Calculations on tetragonal Al$_{3}$BaLiN$_{4}$ (space group I4/m, No. 87) with r2SCAN+U ΔSCF, scaled to measurement yield an estimated position of the lowest-energy 4f–5d absorption of trivalent cerium of 1.96 eV.